At the rev-vdW-DF2 level, CN4Nb3Ti2 (P-6m2, no. 187) shows a volume of the unit cell of 107.0 Å³ and a number of atoms in the cell of 10.
At the MACE-MPA-0 (machine-learned potential) level, Ag5Cu2Au (Pmm2) shows a cell volume of 132.2 Å³ and a number of formula units Z of 1.
According to MACE-MPA-0+D3(BJ) (machine-learned potential), PbCl2-type BaI2 has a unit cell volume (12 atoms) of 499.3 Å³.
According to r2SCAN, Ge4La2LiNi (Amm2, no. 38) has a unit-cell volume (Z = 2) of 318.9 Å³ and a volume per atom of 19.93 Å³.